DFT results

Formula  Symmetry  Case  Method  Remark  Result
full-Heusler TiRu2Ge  -  mobile electrons  r²SCAN + SOC  The undoped crystal's own electrons and holes change the coefficient by 10 μV/K or more up to 10¹⁹ per cm³ at 300 K, up to 10²⁰ at 600 K and up to 10²¹ at 900 K, and the second set's often at heavier doping and lower temperature too. Those values, of which some even have their sign reversed, hang on the gap, and on giving electrons and holes the same relaxation time. HSE06 gives these bands a gap of 0.69 eV  Seebeck coefficient at 600 K and a carrier concentration of 1e+18 cm⁻³ 72 μV/K; Seebeck coefficient at 600 K and a carrier concentration of 1e+19 cm⁻³ 34 μV/K; Seebeck coefficient at 600 K and a carrier concentration of 1e+20 cm⁻³ -178 μV/K; Seebeck coefficient at 600 K and a carrier concentration of 1e+21 cm⁻³ -146 μV/K
MoO3-II  P21/m  electrons  HSE06 + SOC  -  Seebeck coefficient at 600 K and a carrier concentration of 1e+18 cm⁻³ -678 μV/K; Seebeck coefficient at 600 K and a carrier concentration of 1e+19 cm⁻³ -480 μV/K; Seebeck coefficient at 600 K and a carrier concentration of 1e+20 cm⁻³ -285 μV/K; Seebeck coefficient at 600 K and a carrier concentration of 1e+21 cm⁻³ -108 μV/K
Bi2LuO4Cl  P4/mmm, No. 123  mobile electrons  HSE06 + SOC  -  Seebeck coefficient at 600 K and a carrier concentration of 1e+18 cm⁻³ -435 μV/K; Seebeck coefficient at 600 K and a carrier concentration of 1e+19 cm⁻³ -243 μV/K; Seebeck coefficient at 600 K and a carrier concentration of 1e+20 cm⁻³ -88 μV/K
As8Te9  R-3m, No. 166  mobile electrons  HSE06 + SOC  -  Seebeck coefficient at 600 K and a carrier concentration of 1e+18 cm⁻³ -47 μV/K; Seebeck coefficient at 600 K and a carrier concentration of 1e+19 cm⁻³ -58 μV/K; Seebeck coefficient at 600 K and a carrier concentration of 1e+20 cm⁻³ -95 μV/K
YScTeO6  P-31c  electrons  r²SCAN + SOC  -  Seebeck coefficient at 600 K and a carrier concentration of 1e+18 cm⁻³ -743 μV/K; Seebeck coefficient at 600 K and a carrier concentration of 1e+19 cm⁻³ -545 μV/K; Seebeck coefficient at 600 K and a carrier concentration of 1e+20 cm⁻³ -348 μV/K; Seebeck coefficient at 600 K and a carrier concentration of 1e+21 cm⁻³ -161 μV/K
Ba2GeO2S2  P21/m, No. 11  mobile electrons  r²SCAN + SOC  -  Seebeck coefficient at 600 K and a carrier concentration of 1e+18 cm⁻³ -541 μV/K; Seebeck coefficient at 600 K and a carrier concentration of 1e+19 cm⁻³ -345 μV/K; Seebeck coefficient at 600 K and a carrier concentration of 1e+20 cm⁻³ -164 μV/K; Seebeck coefficient at 600 K and a carrier concentration of 1e+21 cm⁻³ -65 μV/K
αII-vanadium oxyphosphate  -  mobile electrons  r²SCAN + SOC  -  Seebeck coefficient at 600 K and a carrier concentration of 1e+18 cm⁻³ -789 μV/K; Seebeck coefficient at 600 K and a carrier concentration of 1e+19 cm⁻³ -591 μV/K; Seebeck coefficient at 600 K and a carrier concentration of 1e+20 cm⁻³ -393 μV/K; Seebeck coefficient at 600 K and a carrier concentration of 1e+21 cm⁻³ -200 μV/K
CsAg(NO3)2  C2/m  holes  HSE06 + SOC  The holes are so heavy that they may hop rather than move in bands, which the calculation assumes  Seebeck coefficient at 600 K and a carrier concentration of 1e+18 cm⁻³ 833 μV/K; Seebeck coefficient at 600 K and a carrier concentration of 1e+19 cm⁻³ 635 μV/K; Seebeck coefficient at 600 K and a carrier concentration of 1e+20 cm⁻³ 436 μV/K; Seebeck coefficient at 600 K and a carrier concentration of 1e+21 cm⁻³ 236 μV/K
IrSbSe4  C2/m, No. 12  mobile holes (h⁺)  r²SCAN + SOC  The undoped crystal's own electrons and holes change the coefficient by 10 μV/K or more up to 10¹⁸ per cm³ at 600 K and up to 10¹⁹ at 900 K, and the second set's often at heavier doping and lower temperature too. Those values hang on the gap, and on giving electrons and holes the same relaxation time. r2SCAN usually makes a gap too narrow. HSE06 gives these bands a gap of 0.95 eV  Seebeck coefficient at 600 K and a carrier concentration of 1e+18 cm⁻³ 509 μV/K; Seebeck coefficient at 600 K and a carrier concentration of 1e+19 cm⁻³ 416 μV/K; Seebeck coefficient at 600 K and a carrier concentration of 1e+20 cm⁻³ 233 μV/K; Seebeck coefficient at 600 K and a carrier concentration of 1e+21 cm⁻³ 119 μV/K
ordered Mg0.75Hg0.25Se  Pmn21, No. 31  mobile holes (h⁺)  HSE06 + SOC  -  Seebeck coefficient at 600 K and a carrier concentration of 1e+18 cm⁻³ 661 μV/K; Seebeck coefficient at 600 K and a carrier concentration of 1e+19 cm⁻³ 463 μV/K; Seebeck coefficient at 600 K and a carrier concentration of 1e+20 cm⁻³ 269 μV/K; Seebeck coefficient at 600 K and a carrier concentration of 1e+21 cm⁻³ 101 μV/K
DySe2  P4/nmm  electrons  r²SCAN + SOC  The undoped crystal's own electrons and holes change the coefficient by 10 μV/K or more up to 10²¹ per cm³ at 300 K, up to 10²¹ at 600 K and up to 10²¹ at 900 K, and the second set's often at heavier doping and lower temperature too. Those values, of which some even have their sign reversed, hang on the overlap, and on giving electrons and holes the same relaxation time. r2SCAN can close a real gap  Seebeck coefficient at 600 K and a carrier concentration of 1e+18 cm⁻³ 1 μV/K; Seebeck coefficient at 600 K and a carrier concentration of 1e+19 cm⁻³ 1 μV/K; Seebeck coefficient at 600 K and a carrier concentration of 1e+20 cm⁻³ 1 μV/K; Seebeck coefficient at 600 K and a carrier concentration of 1e+21 cm⁻³ 2 μV/K
bismuth copper molybdenum oxide (BiCuMo2O8)  P1, No. 1  mobile holes (h⁺)  r²SCAN + SOC  The undoped crystal's own electrons and holes change the coefficient by 10 μV/K or more up to 10¹⁸ per cm³ at 600 K and up to 10²⁰ at 900 K, and the second set's often at heavier doping and lower temperature too. Those values, of which some even have their sign reversed, hang on the gap, and on giving electrons and holes the same relaxation time. r2SCAN usually makes a gap too narrow. HSE06 gives these bands a gap of 1.65 eV; The holes are so heavy that they may hop rather than move in bands, which the calculation assumes  Seebeck coefficient at 600 K and a carrier concentration of 1e+18 cm⁻³ 612 μV/K; Seebeck coefficient at 600 K and a carrier concentration of 1e+19 cm⁻³ 574 μV/K; Seebeck coefficient at 600 K and a carrier concentration of 1e+20 cm⁻³ 377 μV/K; Seebeck coefficient at 600 K and a carrier concentration of 1e+21 cm⁻³ 176 μV/K
BaNiC2  Amm2  holes  r²SCAN + SOC  The undoped crystal's own electrons and holes change the coefficient by 10 μV/K or more up to 10¹⁸ per cm³ at 300 K, up to 10²⁰ at 600 K and up to 10²⁰ at 900 K, and the second set's often at heavier doping and lower temperature too. Those values, of which some even have their sign reversed, hang on the gap, and on giving electrons and holes the same relaxation time. r2SCAN usually makes a gap too narrow. HSE06 gives these bands a gap of 0.77 eV  Seebeck coefficient at 600 K and a carrier concentration of 1e+18 cm⁻³ -59 μV/K; Seebeck coefficient at 600 K and a carrier concentration of 1e+19 cm⁻³ 122 μV/K; Seebeck coefficient at 600 K and a carrier concentration of 1e+20 cm⁻³ 280 μV/K; Seebeck coefficient at 600 K and a carrier concentration of 1e+21 cm⁻³ 137 μV/K
RhBi2  P-1  electrons  r²SCAN + SOC  The undoped crystal's own electrons and holes change the coefficient by 10 μV/K or more up to 10²⁰ per cm³ at 300 K, up to 10²¹ at 600 K and up to 10²¹ at 900 K, and the second set's often at heavier doping and lower temperature too. Those values, of which some even have their sign reversed, hang on the overlap, and on giving electrons and holes the same relaxation time. HSE06 gives these bands no gap  Seebeck coefficient at 600 K and a carrier concentration of 1e+18 cm⁻³ 4 μV/K; Seebeck coefficient at 600 K and a carrier concentration of 1e+19 cm⁻³ 4 μV/K; Seebeck coefficient at 600 K and a carrier concentration of 1e+20 cm⁻³ 0 μV/K; Seebeck coefficient at 600 K and a carrier concentration of 1e+21 cm⁻³ -29 μV/K
Ta3O7F  Cmmm, No. 65  mobile electrons  HSE06 + SOC  -  Seebeck coefficient at 600 K and a carrier concentration of 1e+18 cm⁻³ -619 μV/K; Seebeck coefficient at 600 K and a carrier concentration of 1e+19 cm⁻³ -421 μV/K; Seebeck coefficient at 600 K and a carrier concentration of 1e+20 cm⁻³ -231 μV/K; Seebeck coefficient at 600 K and a carrier concentration of 1e+21 cm⁻³ -71 μV/K
gallium vanadium oxide (GaV3O9)  C2/c, No. 15  mobile holes (h⁺)  r²SCAN + SOC  The holes are so heavy that they may hop rather than move in bands, which the calculation assumes  Seebeck coefficient at 600 K and a carrier concentration of 1e+18 cm⁻³ 788 μV/K; Seebeck coefficient at 600 K and a carrier concentration of 1e+19 cm⁻³ 589 μV/K; Seebeck coefficient at 600 K and a carrier concentration of 1e+20 cm⁻³ 390 μV/K; Seebeck coefficient at 600 K and a carrier concentration of 1e+21 cm⁻³ 190 μV/K
beta-Sr2GeN2  -  mobile electrons  HSE06 + SOC  -  Seebeck coefficient at 600 K and a carrier concentration of 1e+18 cm⁻³ -14 μV/K; Seebeck coefficient at 600 K and a carrier concentration of 1e+19 cm⁻³ -25 μV/K; Seebeck coefficient at 600 K and a carrier concentration of 1e+20 cm⁻³ -93 μV/K; Seebeck coefficient at 600 K and a carrier concentration of 1e+21 cm⁻³ -43 μV/K
barium tellurate  P21/c, No. 14  mobile holes (h⁺)  r²SCAN + SOC  -  Seebeck coefficient at 600 K and a carrier concentration of 1e+18 cm⁻³ 766 μV/K; Seebeck coefficient at 600 K and a carrier concentration of 1e+19 cm⁻³ 568 μV/K; Seebeck coefficient at 600 K and a carrier concentration of 1e+20 cm⁻³ 372 μV/K; Seebeck coefficient at 600 K and a carrier concentration of 1e+21 cm⁻³ 193 μV/K
YCuZnAs2  P3m1  holes  r²SCAN + SOC  The undoped crystal's own electrons and holes change the coefficient by 10 μV/K or more up to 10¹⁸ per cm³ at 300 K, up to 10¹⁹ at 600 K and up to 10²⁰ at 900 K, and the second set's often at heavier doping and lower temperature too. Those values hang on the gap, and on giving electrons and holes the same relaxation time. r2SCAN usually makes a gap too narrow. HSE06 gives these bands a gap of 0.37 eV  Seebeck coefficient at 600 K and a carrier concentration of 1e+18 cm⁻³ 23 μV/K; Seebeck coefficient at 600 K and a carrier concentration of 1e+19 cm⁻³ 124 μV/K; Seebeck coefficient at 600 K and a carrier concentration of 1e+20 cm⁻³ 131 μV/K
fluor-topaz (Al2SiO4F2)  -  mobile holes (h⁺)  r²SCAN + SOC  -  Seebeck coefficient at 600 K and a carrier concentration of 1e+18 cm⁻³ 729 μV/K; Seebeck coefficient at 600 K and a carrier concentration of 1e+19 cm⁻³ 530 μV/K; Seebeck coefficient at 600 K and a carrier concentration of 1e+20 cm⁻³ 333 μV/K; Seebeck coefficient at 600 K and a carrier concentration of 1e+21 cm⁻³ 148 μV/K
strontium bismuth gallium oxide (SrBiGaO4)  Cmcm, No. 63  mobile electrons  HSE06 + SOC  -  Seebeck coefficient at 600 K and a carrier concentration of 1e+18 cm⁻³ -537 μV/K; Seebeck coefficient at 600 K and a carrier concentration of 1e+19 cm⁻³ -340 μV/K; Seebeck coefficient at 600 K and a carrier concentration of 1e+20 cm⁻³ -160 μV/K; Seebeck coefficient at 600 K and a carrier concentration of 1e+21 cm⁻³ -54 μV/K
Cu6TaVS8  P-4m2  electrons  r²SCAN + SOC  The undoped crystal's own electrons and holes change the coefficient by 10 μV/K or more up to 10¹⁸ per cm³ at 900 K, and the second set's often at heavier doping and lower temperature too. Those values hang on the gap, and on giving electrons and holes the same relaxation time. r2SCAN usually makes a gap too narrow. HSE06 gives these bands a gap of 2.14 eV  Seebeck coefficient at 600 K and a carrier concentration of 1e+18 cm⁻³ -716 μV/K; Seebeck coefficient at 600 K and a carrier concentration of 1e+19 cm⁻³ -518 μV/K; Seebeck coefficient at 600 K and a carrier concentration of 1e+20 cm⁻³ -324 μV/K; Seebeck coefficient at 600 K and a carrier concentration of 1e+21 cm⁻³ -149 μV/K
Cd2MgSe2S  Cmc21, No. 36  mobile holes (h⁺)  HSE06 + SOC  -  Seebeck coefficient at 600 K and a carrier concentration of 1e+18 cm⁻³ 651 μV/K; Seebeck coefficient at 600 K and a carrier concentration of 1e+19 cm⁻³ 453 μV/K; Seebeck coefficient at 600 K and a carrier concentration of 1e+20 cm⁻³ 261 μV/K; Seebeck coefficient at 600 K and a carrier concentration of 1e+21 cm⁻³ 104 μV/K
Sr2NH  R-3m  holes  HSE06 + SOC  The holes are so heavy that they may hop rather than move in bands, which the calculation assumes  Seebeck coefficient at 600 K and a carrier concentration of 1e+18 cm⁻³ 954 μV/K; Seebeck coefficient at 600 K and a carrier concentration of 1e+19 cm⁻³ 756 μV/K; Seebeck coefficient at 600 K and a carrier concentration of 1e+20 cm⁻³ 558 μV/K; Seebeck coefficient at 600 K and a carrier concentration of 1e+21 cm⁻³ 360 μV/K
Ag3NbSe2S2  Cmm2  holes  r²SCAN + SOC  -  Seebeck coefficient at 600 K and a carrier concentration of 1e+18 cm⁻³ 667 μV/K; Seebeck coefficient at 600 K and a carrier concentration of 1e+19 cm⁻³ 470 μV/K; Seebeck coefficient at 600 K and a carrier concentration of 1e+20 cm⁻³ 281 μV/K; Seebeck coefficient at 600 K and a carrier concentration of 1e+21 cm⁻³ 117 μV/K
CuSe2Cl  P21/c, No. 14  mobile electrons  HSE06 + SOC  -  Seebeck coefficient at 600 K and a carrier concentration of 1e+18 cm⁻³ -602 μV/K; Seebeck coefficient at 600 K and a carrier concentration of 1e+19 cm⁻³ -405 μV/K; Seebeck coefficient at 600 K and a carrier concentration of 1e+20 cm⁻³ -220 μV/K; Seebeck coefficient at 600 K and a carrier concentration of 1e+21 cm⁻³ -82 μV/K
In6S7  P21/m  holes  HSE06 + SOC  -  Seebeck coefficient at 600 K and a carrier concentration of 1e+18 cm⁻³ 492 μV/K; Seebeck coefficient at 600 K and a carrier concentration of 1e+19 cm⁻³ 297 μV/K; Seebeck coefficient at 600 K and a carrier concentration of 1e+20 cm⁻³ 124 μV/K
antimony triselenide  P21/m, No. 11  mobile electrons  r²SCAN + SOC  The undoped crystal's own electrons and holes change the coefficient by 10 μV/K or more up to 10¹⁹ per cm³ at 600 K and up to 10¹⁹ at 900 K, and the second set's often at heavier doping and lower temperature too. Those values, of which some even have their sign reversed, hang on the gap, and on giving electrons and holes the same relaxation time. r2SCAN usually makes a gap too narrow. HSE06 gives these bands a gap of 0.42 eV  Seebeck coefficient at 600 K and a carrier concentration of 1e+19 cm⁻³ -230 μV/K; Seebeck coefficient at 600 K and a carrier concentration of 1e+20 cm⁻³ -145 μV/K; Seebeck coefficient at 600 K and a carrier concentration of 1e+21 cm⁻³ -70 μV/K
InTeS  P21/c, No. 14  mobile electrons  r²SCAN + SOC  The undoped crystal's own electrons and holes change the coefficient by 10 μV/K or more up to 10¹⁹ per cm³ at 300 K, up to 10²⁰ at 600 K and up to 10²⁰ at 900 K, and the second set's often at heavier doping and lower temperature too. Those values, of which some even have their sign reversed, hang on the gap, and on giving electrons and holes the same relaxation time. r2SCAN usually makes a gap too narrow. HSE06 gives these bands a gap of 0.46 eV  Seebeck coefficient at 600 K and a carrier concentration of 1e+18 cm⁻³ 27 μV/K; Seebeck coefficient at 600 K and a carrier concentration of 1e+19 cm⁻³ -18 μV/K; Seebeck coefficient at 600 K and a carrier concentration of 1e+20 cm⁻³ -120 μV/K
C12H14O16Zn3  P-1  electrons  r²SCAN + SOC  The electrons are so heavy that they may hop rather than move in bands, which the calculation assumes  Seebeck coefficient at 600 K and a carrier concentration of 1e+18 cm⁻³ -775 μV/K; Seebeck coefficient at 600 K and a carrier concentration of 1e+19 cm⁻³ -576 μV/K; Seebeck coefficient at 600 K and a carrier concentration of 1e+20 cm⁻³ -377 μV/K; Seebeck coefficient at 600 K and a carrier concentration of 1e+21 cm⁻³ -176 μV/K
cubic potassium cesium antimonide  -  mobile electrons  r²SCAN + SOC  -  Seebeck coefficient at 600 K and a carrier concentration of 1e+18 cm⁻³ -567 μV/K; Seebeck coefficient at 600 K and a carrier concentration of 1e+19 cm⁻³ -370 μV/K; Seebeck coefficient at 600 K and a carrier concentration of 1e+20 cm⁻³ -184 μV/K; Seebeck coefficient at 600 K and a carrier concentration of 1e+21 cm⁻³ -59 μV/K
PZT 50/50  Cm, No. 8  mobile holes (h⁺)  r²SCAN + SOC  -  Seebeck coefficient at 600 K and a carrier concentration of 1e+18 cm⁻³ 568 μV/K; Seebeck coefficient at 600 K and a carrier concentration of 1e+19 cm⁻³ 372 μV/K; Seebeck coefficient at 600 K and a carrier concentration of 1e+20 cm⁻³ 201 μV/K; Seebeck coefficient at 600 K and a carrier concentration of 1e+21 cm⁻³ 109 μV/K